When Cu2TcF6 (P-31m) is calculated with r²SCAN, the unit cell volume is 109.5 Å³ and the number of formula units Z is 1.